Calculated properties

formula, space group, theory, result
FeNaO₈W₂, P2/c, r2SCAN+U, volume of the conventional unit cell 282.5 Å³; number of formula units Z 2
S₃TeTi₂, P3m1, LDA+SOC, unit cell volume 115.4 Å³; number of formula units Z 1
NaTaWH6, F-43m, r2SCAN meta-GGA, cell volume 290.2 Å³; number of formula units Z 4
AlAs₃In₅N₃, Cm, SevenNet-0 (machine-learned potential), volume of the unit cell 498.0 Å³; number of formula units Z 2; volume per atom 20.75 Å³